We ran r²SCAN+rVV10 on tetragonal NaRu₂As₂ in I4/mmm and found that its density is 7.06 g/cm³, its energy above competing phases is 22 meV/atom, its cohesive energy is 4.53 eV/atom and its states at Fermi level is 0.47 per eV per atom.

When orthorhombic NaCl₃ in Pnma is calculated with r2SCAN, the density is 2.25 g/cm³, the energy above competing phases is 72 meV/atom and the cohesive energy is 2.27 eV/atom.